[PBEsol] Cs2TaOF5 (I4mm, No. 107): volume of the conventional unit cell (18 atoms) = 386.9 Å³, volume per atom = 21.50 Å³
[r²SCAN] Mn2ZnAl (P4/mmm): unit cell volume (Z = 1) = 54.49 Å³, volume per atom = 13.62 Å³